DFT (r2SCAN) run on C2GaNb4 in R-3m finished: resistivity temperature coefficient α at room temperature = 0.40 % per K, resistivity ρ at T = 77 K = 3.3 uOhm cm, ρ_wire (8 nm, 300 K, best of three axes) = 43 uOhm cm, 300 K current-weighted mean free path of conduction electrons = 6.2 nm, Drude lifetime τ_D at room temperature = 9.6 fs, electronic thermal conductivity from the Wiedemann–Franz law at room temperature = 28 W/(m·K)